Computed values

Formula, Space group, Functional, Result
Cd2InGa3O8, R-3m, MACE-MPA-0 (machine-learned potential), conventional cell volume (hexagonal axes) 524.1 Å³; number of formula units Z 3
Nb5Ru, "P4/mmm, tetragonal", SevenNet-l3i5 (machine-learned potential), unit cell volume 105.3 Å³; number of formula units Z 1; volume per atom 17.54 Å³
CuCaP, "P-62m, hexagonal", DFT (r2SCAN), unit cell volume (Z = 3) 157.1 Å³
Ir3Ga, "P4/mmm, tetragonal", DFT-PBEsol, volume of the conventional unit cell (Z = 1) 56.04 Å³; volume per atom 14.01 Å³